DFT results

r²SCAN run on RuNb2Hf2 (I4/mmm), Mössbauer signal from 99Ru nuclei finished: isomeric shift of ruthenium referred to Ru metal = -0.10 mm/s, nuclear quadrupole coupling constant of ruthenium = -0.36 mm/s, electric field gradient Vzz at Ru = -4.71 ×10²¹ V/m², Ru-site field-gradient asymmetry parameter = 0.00
r²SCAN run on ScMnRu2C (P4/mmm), 99Ru Mössbauer spectrum finished: isomeric shift of ruthenium referred to Ru metal = -0.27 mm/s, nuclear quadrupole coupling constant of ruthenium = -0.49 mm/s, electric field gradient Vzz at Ru = -6.35 ×10²¹ V/m², Ru-site field-gradient asymmetry parameter = 0.39